PET-MAD-S 1.6+D3(BJ) (machine-learned potential) run on trigonal CGe2Si2Sn in P3m1 finished: conventional cell volume (Z = 1) = 115.1 Å³, volume per atom = 19.19 Å³
PET-MAD-S 1.6 (machine-learned potential) run on tetragonal AsCs2I6Li in P4/mmm finished: unit cell volume = 403.9 Å³, number of atoms in the cell = 10